orthorhombic La₃Ru₃Al (No. 63) / r2SCAN / calculated energy gap: 0.00 eV
Ni5Cu (P4/mmm) / PBEsol+SOC / calculated energy gap: 0.00 eV